Calculations on Co(0001) on BaSO4(001) (baryte structure) with r²SCAN+rVV10 (remark: this method failed a lab check: a work of adhesion's change between two substrates) yield a work of separation of 0.52 J/m², a work of adhesion (at most twice the metal's surface energy) of 0.52 J/m² and a contact angle of 143 degrees.
Calculations on CoAg2Cu2 in Fmmm with HSE06 yield a density of states within about 0.4 eV of the Fermi level of 0.251 states/eV per atom, a spin polarisation near the Fermi level of -9.74 % and a largest spin moment on one atom of 1.900 μB.
Calculations on Sr₄CaCr₂O₆S₂ in No. 115 with HSE06 yield a calculated band gap of 3.3 eV.
With r²SCAN, we obtain for Ni2RhIr2 in P-3m1 a sizes of spin moments (with spin-orbit coupling, Ni) of 0.80 μB, a sizes of spin moments (with spin-orbit coupling, Rh) of 0.20 μB and a net spin moment (with spin-orbit coupling) of 1.51 μB per formula unit.
Calculations on yttrium monotelluride in No. 194 with r²SCAN+rVV10 yield a shear modulus of 34 GPa and a Young's modulus of 86 GPa.
With r²SCAN+rVV10, we obtain for PbBi₂Po₂S₂ in No. 166 a hole mass (in the ab plane) of 0.18 m_e and a hole mass (along c) of 0.16 m_e.
Calculations on the RbLaS₂(101̄4)/Cu₂CdSiTe₄(001) heterointerface with r²SCAN+rVV10 with HSE06 band edges yield a valence offset (film less substrate) of -1.48 eV and a conduction offset (film less substrate) of 0.806 eV.
With r²SCAN with HSE06 band edges, we obtain for a Cu-on-Al antisite defect (Cu_Al) in AgCuAl₂O₄ in No. 187 (Δμ at the growth limit of lowest defect ΔHf) (remark: further charges may be stable) a formation energy with Fermi level in mid gap of 0.47 eV.
Calculations on TiFeIn₅ in No. 123 with r²SCAN yield a log moment slope with log volume of 6.90 and a hydrostatic bulk modulus of 67.4 GPa.
With r²SCAN+rVV10, we obtain for C6H10N4 in P21/c a nearest neighbours (H–N) of 1.02 Å, a nearest neighbours (C–H) of 1.08 Å and a nearest neighbours (C–C) of 1.39 Å.
With r²SCAN+rVV10, we obtain for a neutral Sb vacancy in BaSb2 in P21/m (site 2e at 0.45 0.25 0.9, Sb-rich) a unrelaxed formation energy of 1.20 eV.
Calculations on Na₃ScBr₆ in No. 163 with HSE06 yield a calculated band gap of 4.8 eV.
Calculations on YAmO4 in R-3m with HSE06 yield a calculated least direct gap of 1.32 eV.
Calculations on HoPd₂Sn in No. 225 with r²SCAN yield an elastic constant (C11) of 154 GPa, an elastic constant (C12) of 107 GPa and an elastic constant (C44) of 28.9 GPa.
With HSE06, we obtain for K₂InGaS₄ in No. 82 a volume of 28 Å³ per atom.
With r²SCAN, we obtain for Rh2TaSi in Cmcm a unscreened plasma energy of free electrons of 3.70 eV, a least unscreened plasma energy over polarisations of 3.17 eV, a lowest plasmon of 22.04 eV, a sunlight absorbed by an opaque piece of 44 %, a daylight through a 10 nm film of 16 % and a width of hyperbolic range of 0.00 eV.